| formula | space group | system | functional | remark | result | measured |
|---|---|---|---|---|---|---|
| zinc-blende ZnSe | F-43m | -2% biaxial strain in the (111) plane | PBEsol on HSE06 bands + SOC | - | directionally averaged electron mobility at 300 K 831.6 cm²/Vs; directionally averaged electron mobility in the plane of the applied strain at T = 300 K 808.9 cm²/Vs; electron mobility perpendicular to the strained plane at 300 K 877.0 cm²/Vs; hole mobility μh at 300 K (averaged over directions) 123.9 cm²/Vs; average hole mobility in the strained plane at 300 K 158.5 cm²/Vs; component of the hole mobility tensor normal to the strained plane at 300 K 54.65 cm²/Vs | unstrained ZnSe (F-43m): hole mobility 28 cm²/(V s) (298 K); unstrained ZnSe (sphalerite, F-43m): electron mobility 540 cm²/(V s) (298 K) |
| zinc-blende CdSe | - | biaxial ε∥ = +0.8%, (001) plane | PBEsol on HSE06 bands + SOC | - | directionally averaged electron mobility at 300 K 752.2 cm²/Vs; directionally averaged electron mobility in the plane of the applied strain at T = 300 K 752.1 cm²/Vs; electron mobility perpendicular to the strained plane at 300 K 752.3 cm²/Vs; hole mobility μh at 300 K (averaged over directions) 52.38 cm²/Vs; average hole mobility in the strained plane at 300 K 48.07 cm²/Vs; component of the hole mobility tensor normal to the strained plane at 300 K 60.99 cm²/Vs | unstrained CdSe (zincblende, F-43m): hole mobility 10 cm²/(V s) (intrinsic); unstrained CdSe (β, F-43m): electron mobility 500 cm²/(V s) (single crystal, 300 K, largest measured, nearly pure) |
| wurtzite InN | P63mc | +1.2% uniaxial strain along [11-20] | PBEsol on HSE06 bands + SOC | - | directionally averaged electron mobility at 300 K 4811 cm²/Vs; electron mobility parallel to the applied stress at 300 K 4921 cm²/Vs; electron mobility μe at 300 K averaged over directions normal to the stress axis 4755 cm²/Vs; hole mobility μh at 300 K (averaged over directions) 66.87 cm²/Vs; mean hole mobility transverse to the applied stress at 300 K 76.98 cm²/Vs | unstrained InN (P63mc): electron mobility 3100 cm²/(V s) (300 K, Hall mobility, relatively pure samples); unstrained InN (wurtzite, P63mc): hole mobility 30 cm²/(V s) (300 K) |
| wurtzite GaN | P63mc | at 3 GPa | PBEsol on HSE06 bands + SOC | - | directionally averaged electron mobility at 300 K 1557 cm²/Vs; electron mobility in the ab plane at 300 K 1636 cm²/Vs; μe along c at 300 K 1401 cm²/Vs; hole mobility μh at 300 K (averaged over directions) 61.30 cm²/Vs; hole drift mobility μp (⊥ c, T = 300 K) 67.08 cm²/Vs; hole drift mobility μp (∥ c, T = 300 K) 49.75 cm²/Vs | GaN (P63mc) at ambient pressure: electron mobility 1000 cm²/(V s) (bulk), hole mobility 0.001 m²/(V s), or 10 cm²/(V s) (298 K, low field); GaN (hexagonal, P63mc) at ambient pressure: electron mobility 900 cm²/(V s) (298 K); GaN (wurtzite, P63mc) at ambient pressure: electron mobility 0.1 m²/(V s) (300 K), hole mobility 30 cm²/(V s) (300 K), hole mobility 30 cm²/(V s) |
| trigonal Ag1 Al1 S2 | P3m1, trigonal | - | PBEsol on HSE06 bands + SOC | - | directionally averaged electron mobility at 300 K 60.35 cm²/Vs; electron mobility in the ab plane at 300 K 69.79 cm²/Vs; μe along c at 300 K 41.47 cm²/Vs; electron mobility parallel to the applied stress at 300 K 41.47 cm²/Vs; electron mobility μe at 300 K averaged over directions normal to the stress axis 69.79 cm²/Vs; hole mobility μh at 300 K (averaged over directions) 12.36 cm²/Vs | - |
| rock-salt MgSe | Fm-3m | at 3 GPa | PBEsol on HSE06 bands + SOC | - | directionally averaged electron mobility at 300 K 169.4 cm²/Vs; hole mobility μh at 300 K (averaged over directions) 30.19 cm²/Vs | - |
| c-BN | - | biaxial ε∥ = -2%, (001) plane | PBEsol on HSE06 bands + SOC | - | directionally averaged electron mobility at 300 K 1496 cm²/Vs; directionally averaged electron mobility in the plane of the applied strain at T = 300 K 1276 cm²/Vs; electron mobility perpendicular to the strained plane at 300 K 1935 cm²/Vs; hole mobility μh at 300 K (averaged over directions) 642.0 cm²/Vs; average hole mobility in the strained plane at 300 K 598.6 cm²/Vs; component of the hole mobility tensor normal to the strained plane at 300 K 728.7 cm²/Vs | BN (cubic, F-43m): hole mobility 500 cm²/(V s) (300 K, p-type, acceptor concentration 5e18 cm-3); unstrained BN (cubic, F-43m): electron mobility 200 cm²/(V s) (300 K) |
| rhombohedral Al4C3 | R-3m | - | PBEsol on HSE06 bands + SOC | - | directionally averaged electron mobility at 300 K 248.7 cm²/Vs; electron mobility in the ab plane at 300 K 309.3 cm²/Vs; μe along c at 300 K 127.5 cm²/Vs; directionally averaged electron mobility in the plane of the applied strain at T = 300 K 309.3 cm²/Vs; electron mobility perpendicular to the strained plane at 300 K 127.5 cm²/Vs; hole mobility μh at 300 K (averaged over directions) 22.49 cm²/Vs | - |
| antiperovskite Sr3NSb | - | biaxial ε∥ = +0.8%, (111) plane | PBEsol on HSE06 bands + SOC | - | directionally averaged electron mobility at 300 K 133.5 cm²/Vs; directionally averaged electron mobility in the plane of the applied strain at T = 300 K 133.5 cm²/Vs; electron mobility perpendicular to the strained plane at 300 K 133.5 cm²/Vs; hole mobility μh at 300 K (averaged over directions) 140.8 cm²/Vs; average hole mobility in the strained plane at 300 K 133.2 cm²/Vs; component of the hole mobility tensor normal to the strained plane at 300 K 156.1 cm²/Vs | - |
| trigonal ordered Sc0.5Al0.5N | P3m1, trigonal | - | PBEsol on HSE06 bands + SOC | - | directionally averaged electron mobility at 300 K 70.67 cm²/Vs; electron mobility in the ab plane at 300 K 94.50 cm²/Vs; μe along c at 300 K 23.01 cm²/Vs; directionally averaged electron mobility in the plane of the applied strain at T = 300 K 94.50 cm²/Vs; electron mobility perpendicular to the strained plane at 300 K 23.01 cm²/Vs | - |
| CuAu-ordered Ga0.5Al0.5N | - | biaxial ε∥ = -1%, (001) plane | PBEsol on HSE06 bands + SOC | doubtful | directionally averaged electron mobility at 300 K 1009 cm²/Vs; directionally averaged electron mobility in the plane of the applied strain at T = 300 K 1063 cm²/Vs | Ga0.5Al0.5N (alloy, P63mc): electron mobility 74 cm²/(V s) (film, 4.4e+18 carriers per cm³, n-type, Si-In co-doped) |
| wurtzite AlN | P63mc | at 4 GPa | PBEsol on HSE06 bands + SOC | - | directionally averaged electron mobility at 300 K 705.8 cm²/Vs; electron mobility in the ab plane at 300 K 825.9 cm²/Vs; μe along c at 300 K 465.6 cm²/Vs; hole mobility μh at 300 K (averaged over directions) 65.66 cm²/Vs; hole drift mobility μp (⊥ c, T = 300 K) 26.87 cm²/Vs; hole drift mobility μp (∥ c, T = 300 K) 143.2 cm²/Vs | AlN (P63mc) at ambient pressure: electron mobility 426 cm²/(V s); AlN (wurtzite, P63mc) at ambient pressure: hole mobility 14 cm²/(V s) (300 K, intrinsic), hole mobility 14 cm²/(V s) (highest value) |
| SrGaSiH | P3m1 | +1% biaxial strain in the (0001) plane | PBEsol on HSE06 bands + SOC | - | directionally averaged electron mobility at 300 K 247.4 cm²/Vs; directionally averaged electron mobility in the plane of the applied strain at T = 300 K 324.6 cm²/Vs; electron mobility perpendicular to the strained plane at 300 K 92.82 cm²/Vs; hole mobility μh at 300 K (averaged over directions) 275.7 cm²/Vs; average hole mobility in the strained plane at 300 K 303.1 cm²/Vs; component of the hole mobility tensor normal to the strained plane at 300 K 221.0 cm²/Vs | - |
| cubic B3 In1 N4 | P-43m, cubic | biaxial ε∥ = +0.75%, (001) plane | PBEsol on HSE06 bands + SOC | - | directionally averaged electron mobility at 300 K 109.8 cm²/Vs; directionally averaged electron mobility in the plane of the applied strain at T = 300 K 146.9 cm²/Vs; electron mobility perpendicular to the strained plane at 300 K 35.52 cm²/Vs | - |